Calculated properties

| Formula | Space group | Functional | VB1–VB2 splitting [eV] |
|---|---|---|---|
| KSr2InBr6 | R3 | r²SCAN+rVV10 | 1.27 |
| Cd₄SeF₆ | R-3m | r2SCAN meta-GGA | 0.00 |
| Rb3NaPb4 | Cmcm | r2SCAN meta-GGA | 0.01 |
| Sr(BF₄)F | C2/c | r2SCAN meta-GGA | 0.14 |